According to r2SCAN, AlIn$_{2}$N$_{4}$Y (Pm) (on the lattice of YGa2AlN4) has an average nearest-neighbor distance of 1.945 Å and a mean In-site bond distance (CN = 4) of 2.058 Å.

At the r2SCAN level, AuRhSe$_{2}$ (R-3m) shows a total (electronic + ionic) dielectric constant of 14.6.